Calculated properties

## Sr2YFeO6 (Fm-3m, No. 225)
HSE06 results
net spin moment: 0.30 μ_B/atom

## YMnFeGe2 (I-4m2), -0.75% biaxial strain in the (001) plane
HISS results
net spin moment: 1.21 μ_B/atom

## LaY7V8O32 (I-4)
r2SCANh results
net spin moment: 0.00 μ_B/atom

## zircon ScVO4
r2SCAN results
net spin moment: 0.00 μ_B/atom